DFT results

1. NbTi4SiSb2 (space group I4/mcm): r²SCAN permittivity at 633 nm (ε1) -1.4, permittivity at 633 nm (ε2) 16
2. RuNb3Ti2 (space group P6_3/mmc): r²SCAN interband ε2 (3 eV) 22, interband ε2 (5 eV) 10
3. C4H13N3NiO6V2 (space group P-1): r²SCAN+rVV10 hole mass (at 14° from [101]) 12 m_e, hole mass (at 19° from the normal to the ac plane) 30 m_e
4. SrY2Si3O10 (space group P-1), Al on Si's site, site 2i at 0.17 0.86 0.33: r²SCAN with HSE06 band edges (remark: further charges may be stable) unpaired electrons (charge 0) 1, unpaired electrons (charge -1) 0.00
5. NbSr3NaO6 (space group R-3c), (01-12) slab, top layer a half layer of NaSr, then O, from the bulk band edges: r²SCAN surface electron affinity -0.68 eV
6. CsPCl4 (space group C2/m): r²SCAN+rVV10 shifted to the HSE06 gap refractive index at long wavelengths 1.75, electronic permittivity 3.06, refractive index at 589 nm 1.79, birefringence at long wavelengths 0.075, birefringence at 589 nm 0.089, Abbe number 24
7. CuK2Br3 (space group Pnma): r²SCAN+rVV10 mean on site force constant (K) 31 N/m, mean on site force constant (Cu) 42 N/m, mean on site force constant (Br) 51 N/m
8. Hf4InC2Bi (space group P-6m2): r²SCAN electrons per atom (filled shells, Hf 5d) 3.0, electrons per atom (filled shells, In 5s) 1.2, band centre from the Fermi level (filled shells, In 5s) -5.54 eV, electrons per atom (filled shells, In 5p) 2.2, band centre from the Fermi level (filled shells, In 5p) -2.62 eV, electrons per atom (filled shells, C 2p) 3.3